Computed values

PBE gives RuNi2Cu2 (I4/mmm) (remark: another spin order may be lower) a total spin moment of 1.09 μB per formula unit. PBEsol+SOC predicts that NpRh2Si2 (I4/mmm) (remark: other calculations of this phase find no net moment) has a total spin moment of 3.27 μB per formula unit.